Computed values

DFT-r2SCAN gives monoclinic Ba2LaLuPd4P4 (space group C2/m, monoclinic) a mean interatomic distance between lanthanum and its 12 nearest neighbouring atoms of 3.113 Å and a mean interatomic distance between lutetium and its 12 nearest neighbouring atoms of 3.063 Å.